| compound | symmetry | theory | result |
|---|---|---|---|
| Co3ZnAl2 | P4/mmm | r2SCAN | reflectance (λ = 450 nm) 49 %; reflectance (λ = 550 nm) 49 %; reflectance (λ = 633 nm) 52 %; reflectance (λ = 650 nm) 53 % |
| Fr2OsBr6 | Fm-3m | r²SCAN+rVV10 | mean net atomic charge of Fr from Bader analysis 0.86 e; mean net atomic charge of Os from Bader analysis 1.15 e; mean net atomic charge of Br from Bader analysis -0.48 e |
| Cd3Zn5S4Se4 | P3m1 | HSE06 | lattice parameter along the a axis 4.038 Å; c-axis length 26.71 Å; crystal density 4.879 g/cm³; mean NN distance 2.446 Å; minimum distance from Zn to its nearest neighbors 2.339 Å; longest center-to-vertex distance in the Zn coordination polyhedron 2.473 Å |
| Mg2PtSi | P6_3/mmc | PBEsol + SOC | ω_p (E ∥ a) 5.1 eV; ω_p (E ∥ c) 2.0 eV |